Simulation summary

| Formula | Space group | Functional | Minimum over directions of the r2SCAN phonon-limited resistivity ρ at 300 K [μΩ-cm] | Resistivity anisotropy ρ_max/ρ_min (r2SCAN) | Electrical resistivity due to phonon scattering at 77 K, calculated with Ziman's formula and the r2SCAN functional [μΩ-cm] | Phonon-limited temperature coefficient of resistivity α (r2SCAN, 300 K) [% per K] | r2SCAN Drude scattering time τ at 300 K [fs] | Unscreened plasma frequency ωp from the r²SCAN functional [eV] |
|---|---|---|---|---|---|---|---|---|
| GeAsTe3 | P21/m | r2SCAN | 68.80 | 6.42 | 31.90 | 0.340 | 4.9 | 2.67 |